Computed values

1. Sn2Cu3Au3 (Pm): PET-OMat-S (machine-learned potential) volume of the conventional unit cell 138.9 Å³, number of atoms in the cell 8
2. Co5Si3 (Cmmm): PET-OMat-S (machine-learned potential) volume of the conventional unit cell (16 atoms) 169.4 Å³
3. NiCo2RuGe4 (Pm): MACE-MPA-0 (machine-learned potential) volume of the conventional unit cell 111.6 Å³, number of formula units Z 1
4. Mo3Sb2O14 (P-1): r²SCAN volume of the conventional unit cell (38 atoms) 533.1 Å³
5. Bi2YLa3Sb2 (Cmmm): GGA-PBEsol volume of the conventional unit cell 530.5 Å³, number of atoms in the cell 16
6. ordered Hg0.5Cd0.5O (C2/m): r2SCAN+rVV10 volume of the conventional unit cell 120.2 Å³, number of atoms in the cell 8
7. Sb3SBr7 (Cm): r2SCAN+rVV10 volume of the conventional unit cell 718.3 Å³, number of atoms in the cell 22
8. Ca2LaYZn2 (Pm): r2SCAN+SOC volume of the conventional unit cell (Z = 1) 177.4 Å³
9. rutile MnF2 (P42/mnm): optB88-vdW volume of the conventional unit cell (6 atoms) 79.08 Å³
10. Ti5ZrS8 (Cmmm): GGA-PBEsol volume of the conventional unit cell 461.1 Å³, number of formula units Z 2
11. ZnPt4La (F-43m): GGA-PBEsol volume of the conventional unit cell (24 atoms) 431.3 Å³
12. Rb3Y3HfSe8 (R-3m): r2SCAN+rVV10 volume of the conventional unit cell (hexagonal axes, Z = 3) 1400 Å³
13. Y2InSc2N5 (Immm): r²SCAN volume of the conventional unit cell (Z = 2) 260.9 Å³, volume per atom 13.04 Å³
14. Ge2BiScS5 (P3m1): rev-vdW-DF2 volume of the conventional unit cell 196.9 Å³, number of atoms in the cell 9, volume per atom 21.88 Å³
15. CoTe (P-3m1): r²SCAN volume of the conventional unit cell (4 atoms) 99.04 Å³
16. KSm2CuSe4 (Cmcm): r²SCAN volume of the conventional unit cell (Z = 4) 855.4 Å³